Computed values

In3Bi (space group I4/mmm) | r2SCAN+rVV10 | nearest neighbours (In–Bi) 3.36 Å | nearest neighbours (In–In) 3.36 Å
intermetallic Nb₆FeAl (space group Pm3̄, #200) | r²SCAN | nearest neighbours (Nb–Nb) 2.51 Å | nearest neighbours (Nb–Fe) 2.86 Å | nearest neighbours (Nb–Al) 2.89 Å
rubidium chromium bromide RbCrBr₃ (space group P1̄, #2) | r2SCAN+U+rVV10 | nearest neighbours (Cr–Br) 2.54 Å | nearest neighbours (Rb–Br) 3.45 Å
Ba₂N₂S (space group C2/c, #15) | r2SCAN+rVV10 | nearest neighbours (N–N) 1.23 Å | nearest neighbours (Ba–N) 2.66 Å | nearest neighbours (Ba–S) 3.14 Å